First-principles data

Eu₃AlVS₇ [P6₃, hexagonal] by r2SCAN meta-GGA → average Bader volume per Eu atom 18.6 Å³, average Bader volume per Al atom 4.9 Å³, average Bader volume per V atom 9.5 Å³, average Bader volume per S atom 28.4 Å³
ScMgInGa [Pmmm] by r2SCAN meta-GGA → average Bader volume per Sc atom 12.9 Å³, average Bader volume per Mg atom 7.0 Å³, average Bader volume per In atom 31.4 Å³, average Bader volume per Ga atom 28.3 Å³
Rb₄At₃Br [Cmmm, orthorhombic] by r2SCAN+rVV10 → average Bader volume per Rb atom 31.1 Å³, average Bader volume per At atom 69.5 Å³, average Bader volume per Br atom 53.1 Å³
Zn₂Ti₃O₈ [R3̄m, rhombohedral] by r2SCAN meta-GGA → average Bader volume per Zn atom 10.4 Å³, average Bader volume per Ti atom 6.9 Å³, average Bader volume per O atom 12.9 Å³
Ta₃Nb₆W [P2₁/m, monoclinic] by r2SCAN meta-GGA → average Bader volume per Ta atom 18.8 Å³, average Bader volume per Nb atom 16.8 Å³, average Bader volume per W atom 20.6 Å³
LaZnSnH [P4/nmm, tetragonal] by r2SCAN meta-GGA → average Bader volume per La atom 22.3 Å³, average Bader volume per Zn atom 17.5 Å³, average Bader volume per Sn atom 28.9 Å³, average Bader volume per H atom 8.8 Å³
Rb2KCdBr5 [I4/mcm] by r2SCAN+rVV10 → average Bader volume per Rb atom 27.1 Å³, average Bader volume per K atom 25.0 Å³, average Bader volume per Cd atom 20.3 Å³, average Bader volume per Br atom 42.0 Å³
IrSi₆₄ [R3̄m, rhombohedral] by r2SCAN meta-GGA → average Bader volume per Ir atom 23.4 Å³, average Bader volume per Si atom 20.0 Å³
SrMn₂CrF₈ [Cmmm, orthorhombic] by r2SCAN+U → average Bader volume per Sr atom 17.1 Å³, average Bader volume per Mn atom 10.6 Å³, average Bader volume per Cr atom 10.5 Å³, average Bader volume per F atom 15.9 Å³
Zr₂CrNi₉ [P4/mmm, tetragonal] by r2SCAN meta-GGA → average Bader volume per Zr atom 11.9 Å³, average Bader volume per Cr atom 10.1 Å³, average Bader volume per Ni atom 12.6 Å³
NaCu₂TaSe₄ [P4̄2m, tetragonal] by r2SCAN+rVV10 → average Bader volume per Na atom 11.3 Å³, average Bader volume per Cu atom 14.9 Å³, average Bader volume per Ta atom 15.2 Å³, average Bader volume per Se atom 37.7 Å³
YCu₂Sb₂O₄Se₂ [I4/mmm, tetragonal] by r2SCAN+rVV10 → average Bader volume per Y atom 11.7 Å³, average Bader volume per Cu atom 12.4 Å³, average Bader volume per Sb atom 17.9 Å³, average Bader volume per O atom 12.8 Å³, average Bader volume per Se atom 24.6 Å³